Calculated properties

Q: What does r2SCAN meta-GGA give for Ca3Ni2Ge4 (C2/m, no. 12)?
A: The E_form is -0.6 eV/atom.

Task: estimate the r2SCAN meta-GGA result for Sc2Th3N6 (C2/m, no. 12).
Answer: E_form -1.6 eV/atom

Task: estimate the r2SCAN meta-GGA result for Ti2FeCo2Sb3 (P3m1).
Answer: E_form -0.3 eV/atom

Task: estimate the r2SCAN+U result for cubic zirconium vanadate (Pa-3, no. 205).
Answer: E_form -2.8 eV/atom

Task: estimate the HSE06 hybrid DFT result for ZrRh6Ge4 (P-6m2, no. 187).
Answer: E_form -0.9 eV/atom

Q: What does DFT-LDA give for YAuZn4 (F-43m, no. 216)?
A: The E_form is -0.3 eV/atom.

Task: estimate the r2SCAN meta-GGA result for Zr2Co5AlB2 (P4/mbm, no. 127).
Answer: E_form -0.5 eV/atom

Task: estimate the DFT (PBEsol) result for Ga2Al2P3Sb (R3m).
Answer: E_form -0.3 eV/atom